Simulation summary

Pt3S3TeSe2 [Cm, No. 8] / HSE06+D3(BJ) / unit cell volume 344.7 Å³ / number of atoms in the cell 18
VSc2AsO8 [I-4m2, No. 119] / DFT-r2SCAN / unit cell volume 281.4 Å³ / number of formula units Z 2 / volume per atom 11.73 Å³
Sr2CaMg3 [P4/mmm] / DFT-PBEsol / cell volume 201.3 Å³ / number of atoms in the cell 6
CoAuSn8 [C222] / DFT-PBEsol / unit cell volume (Z = 2) 462.9 Å³
D03 GaFe3 / DFT-r2SCAN / unit cell volume (16 atoms) 194.0 Å³ / volume per atom 12.13 Å³
MgSiP2 [Cm] / vdW-DF2 / conventional cell volume 358.0 Å³ / number of atoms in the cell 16 / volume per atom 22.37 Å³
Ti2InC [P63/mmc] / DFT-r2SCAN / cell volume 120.1 Å³ / number of atoms in the cell 8
W3SnSe8 [Imm2, No. 44] / r2SCAN+D3(BJ) / cell volume 530.5 Å³ / number of atoms in the cell 24
La3SnSe3 [C2] / r2SCAN+rVV10 / volume of the unit cell (28 atoms) 786.0 Å³
HgCd6Se5Te2 [R3m] / DFT-HSE06 / unit cell volume (hexagonal axes) 1292 Å³ / number of formula units Z 3 / volume per atom 30.76 Å³
Cd2SSe [I41/amd, No. 141] / DFT-r2SCAN / volume of the unit cell 347.1 Å³ / number of formula units Z 4 / volume per atom 21.70 Å³
BaGa [Pm-3m] / DFT-r2SCAN / volume of the conventional unit cell (2 atoms) 69.44 Å³
Heusler AlNi2Hf / CHGNet 0.3.0 (machine-learned potential) / volume of the unit cell 224.2 Å³ / number of formula units Z 4 / volume per atom 14.01 Å³
SnC [P63mc, No. 186] / DFT-PBE / unit cell volume (Z = 4) 134.7 Å³
cubic CaSiO3 perovskite / DFT-PBEsol / cell volume (Z = 1) 45.68 Å³
hexagonal YSF / DFT-r2SCAN / conventional cell volume 237.2 Å³ / number of formula units Z 4
ZnHgSe2 [R-3m, No. 166] / PET-MAD-S 1.6 (machine-learned potential) / unit cell volume (hexagonal axes) 254.9 Å³ / number of formula units Z 3 / volume per atom 21.24 Å³
fluorite-type MgF2 [Fm-3m] / DFT-r2SCAN / conventional cell volume (12 atoms) 119.3 Å³
TiFeAsSe2 [P21/m, No. 11] / r2SCAN+rVV10 / conventional cell volume (Z = 2) 213.8 Å³ / volume per atom 21.38 Å³
ZnSrO2 [P3121, No. 152] / rigid-ion Morse (force field) / unit cell volume (Z = 3) 185.5 Å³ / volume per atom 15.46 Å³
Li3Sb [Immm, No. 71] / DFT-r2SCAN / unit-cell volume (Z = 2) 140.2 Å³
SiSb [R3m, No. 160] / DFT (LDA) / volume of the unit cell (hexagonal axes) 321.9 Å³ / number of formula units Z 6
TiZrCa2O6 [Pmm2, No. 25] / MACE-MPA-0 (machine-learned potential) / volume of the conventional unit cell 143.1 Å³ / number of formula units Z 1
SnKSb [P63mc, No. 186] / DFT-PBEsol / unit cell volume (6 atoms) 214.7 Å³ / volume per atom 35.79 Å³